First-principles data

Within r2SCAN+D4, CsO3Cl (No. 160) is found to have a unit-cell volume (hexagonal axes) of 288.1 Å³ and a number of atoms in the cell of 15.
Within r2SCAN+D3(BJ), ZrP2O6F2 (No. 164) is found to have a unit-cell volume of 147.1 Å³ and a number of formula units Z of 1.
Within HSE06, Sr2CuO4 (No. 139) is found to have a unit-cell volume (14 atoms) of 181.5 Å³.
KSbF6 (No. 148) was studied in LDA, where its unit-cell volume (hexagonal axes, Z = 3) equals 324.0 Å³.